DFT results

compound	symmetry	theory	theoretical density [g/cm3]	ΔE vs. competing phases [meV atom⁻¹]
FeK₃F₆	R3̄	r²SCAN+U	2.87	6